Q: What does evGW0@r2SCAN give for C8H7NO2 (#4) (at 1 GPa)?
A: The calculated band gap is 4.79 eV.